First-principles data

Crystal  Symmetry  Functional  Inverse range of the screening [Å⁻¹]
InAl<sub>2</sub>P<sub>3</sub>  No. 44  a fit to the RPA's screening (on r²SCAN's bands)  1.21
Na<sub>2</sub>Mg<sub>2</sub>O<sub>3</sub>  No. 14  a fit to the RPA's screening (on r²SCAN's bands)  1.27